First-principles data

With GGA-PBE, we obtain for rhombohedral Ag2 H1 Li1 S2 [R3m] a volume of the unit cell (hexagonal axes) of 327.1 Å³ and a number of formula units Z of 3.

Calculations on Ac2HfO2N2 [I4/mmm] with r²SCAN yield a volume of the unit cell (Z = 2) of 231.6 Å³.

Calculations on tetragonal Ce1 N1 Pt1 [P4/nmm] with r²SCAN yield a volume of the unit cell (6 atoms) of 111.1 Å³ and a volume per atom of 18.52 Å³.

Calculations on PrZn3MnN4 [C2/m] with r²SCAN yield a volume of the unit cell (Z = 4) of 446.8 Å³.